When bismuth oxytelluride (space group I4/mmm, No. 139) is calculated with r2SCAN + SOC (remark: The undoped crystal's own electrons and holes change the coefficient by 10 μV/K or more up to 10²⁰ per cm³ at 300 K, up to 10²⁰ at 600 K and up to 10²⁰ at 900 K, and the second set's often at heavier doping and lower temperature too. Those values, of which some even have their sign reversed, hang on the overlap, and on giving electrons and holes the same relaxation time. r2SCAN can close a real gap. HSE06 gives these bands a gap of 0.05 eV), the σa/τ (undoped, 300 K) is 11 ×10¹⁸ per Ω m s, the σa/τ (undoped, 600 K) is 19 ×10¹⁸ per Ω m s, the σa/τ (undoped, 900 K) is 29 ×10¹⁸ per Ω m s, the intrinsic c-axis conductivity normalised by the relaxation time τ at 300 K is 4.1 ×10¹⁸ per Ω m s, the intrinsic c-axis conductivity normalised by the relaxation time τ at 600 K is 6.6 ×10¹⁸ per Ω m s and the intrinsic c-axis conductivity normalised by the relaxation time τ at 900 K is 9.0 ×10¹⁸ per Ω m s. When Sc2OSe2 (space group C2/m, No. 12) is calculated with HSE06 + SOC, the intrinsic conductivity normalised by the relaxation time τ at 900 K is 4.2e-05 ×10¹⁸ per Ω m s.